First-principles data

Ag2CrF5 in Immm, #71 | r2SCAN+U | F_vib(50 K) 44 meV per atom | F_vib(100 K) 40 meV per atom | F_vib(200 K) 23 meV per atom | F_vib(298 K) -3 meV per atom | F_vib(600 K) -124 meV per atom | F_vib(1000 K) -342 meV per atom
SrV4O9 in P4/n, #85 | r2SCAN+U | F_vib(50 K) 74 meV per atom | F_vib(100 K) 73 meV per atom | F_vib(200 K) 64 meV per atom | F_vib(298 K) 48 meV per atom | F_vib(600 K) -34 meV per atom | F_vib(1000 K) -197 meV per atom